## MgLu3O (space group Pm-3m)
DFT (PBEsol) results
unit cell volume: 100.5 Å³
number of atoms in the cell: 5

## LiCaP (space group P-62m, hexagonal)
optB88-vdW results
conventional cell volume: 175.1 Å³
number of atoms in the cell: 9